[r2SCAN+U] ZnCr3O(PO4)3 (P21/m): Zn-site V_zz = -1.42 ×10²¹ V/m², zinc electric field gradient (EFG) asymmetry parameter = 0.34, modulus of the zinc nuclear quadrupole coupling e²Qq/h = 4.19 MHz, highest pure quadrupole resonance frequency of zinc = 1.23 MHz
[DFT (r2SCAN)] HfIrPt2 (P4/mmm): free-carrier plasma energy without interband screening = 4.59 eV, minimum unscreened plasma energy over polarizations = 4.33 eV, first (lowest) plasmon energy = 9.99 eV, α_s (opaque sample) = 46 %, T_vis of a 10 nm film = 21 %, width of the photon-energy range with hyperbolic dispersion = 0.00 eV
[DFT (r2SCAN)] CuGa2Se4 (I-42m): CIELAB lightness = 47, CIE 1976 a* coordinate = -1, b* = -11, chroma C* = 11
[HISS] Al3Rh3NiPd2Zn3 (Imm2): density of states within about 0.4 eV of the Fermi energy = 0.274 states/eV per atom